PBEsol gives VMo2AlN4 (space group #156) a cell volume V (8 atoms) of 88.88 Å³.
rev-vdW-DF2 predicts that Se (space group #148) (remark: doubtful) has a unit cell volume (hexagonal axes, 18 atoms) of 482.1 Å³ and a volume per atom of 26.78 Å³.
HSE06+D3 gives C26H12F2N2O4 (space group #14) a unit cell volume of 952.6 Å³ and a number of atoms in the cell of 92.
r²SCAN predicts that Sc3VO (space group #123) has a volume of the conventional unit cell of 87.85 Å³ and a number of formula units Z of 1.
r2SCAN+rVV10 gives LaNiGe2Sn (space group I4mm) a cell volume V of 203.3 Å³, a number of atoms in the cell of 10 and a volume per atom of 20.33 Å³.
r2SCAN+U predicts that Y2Ni2O5 (space group P21/m) has a unit-cell volume of 222.7 Å³ and a number of formula units Z of 2.
PET-OMAD-S (machine-learned potential) gives Ga4As3Sb (space group P-4m2) a volume of the conventional unit cell of 192.7 Å³ and a number of formula units Z of 1.
PET-MAD-S 1.6 (machine-learned potential) gives Zn2HgSe2Te (space group #8) a volume of the unit cell of 320.3 Å³, a number of formula units Z of 2 and a volume per atom of 26.69 Å³.
r²SCAN gives V10Ga6C (space group P-31m) a unit cell volume of 225.8 Å³, a number of formula units Z of 1 and a volume per atom of 13.28 Å³.
HSE06 predicts that AlB2-type LuB2 (space group #191) has a unit cell volume of 33.61 Å³ and a number of atoms in the cell of 3.
HSE06 gives LaYAl2O6 (space group #155) a unit cell volume (hexagonal axes, Z = 3) of 314.4 Å³.
BEEF-vdW gives Cs3Rb2AuBiSb (space group #160) a cell volume (hexagonal axes) of 1155 Å³ and a number of formula units Z of 3.